According to DFT-r2SCAN, tetragonal Ta3Au4 (No. 139) has a distance to the convex hull of 65 meV atom⁻¹, an atomization energy per atom of 5.43 eV/atom, a DOS(EF) of 0.70 per eV per atom, an unenhanced Sommerfeld coefficient γ of 11.48 mJ/(mol K²), a mass density of 18.11 g/cm3 and a SOC-corrected formation energy of -0.095 eV/atom.